Computed values

At the DFT (r2SCAN) level, Ni2Ru3Ir6 (P-1) shows a mean net atomic charge of Ni from Bader analysis of 0.23 e, a mean net atomic charge of Ru from Bader analysis of 0.25 e and a mean net atomic charge of Ir from Bader analysis of -0.20 e.

According to DFT (r2SCAN), the Sn 3d core level of kagome Fe$_{3}$Sn$_{2}$ (reference: white tin, in space group 141) has an E$_{B}$ referred to the Fermi level of 484.91 eV, a chemical shift of the core level of 0.01 eV, an initial-state component of the XPS chemical shift of -0.12 eV and a final-state contribution to the CLS of 0.13 eV.

According to DFT (r2SCAN), Nb$_{2}$VSb (P4$_{2}$/mmc, #131) has a magnetic moment of 0.00 Bohr magnetons per atom.

According to DFT (r2SCAN), SiO$_{2}$/HfO$_{2}$ (amorphous, oxide dipole layer with Sc/Ca = 75/25) (remark: a learned potential made the glass) has a ΔV$_{T}$ of -0.310 V, a Δt (thickness added to the stack) of 2.13 Å and a (E − E$_{crystalline}$ oxide) per cation of -0.036 eV.